| crystal | symmetry | theory | result |
|---|---|---|---|
| Fe9Ga7O24 | #1 | r2SCAN | unit cell volume (40 atoms) 417.2 Å³ |
| Ba2Bi | #139 | PBE+D4 | unit cell volume (Z = 4) 537.7 Å³ |
| CsClF2 | #58 | LDA | cell volume V (Z = 2) 182.7 Å³ |
| ScInN2 | R-3m | optB88-vdW | unit cell volume (hexagonal axes) 295.4 Å³; number of formula units Z 6; volume per atom 12.31 Å³ |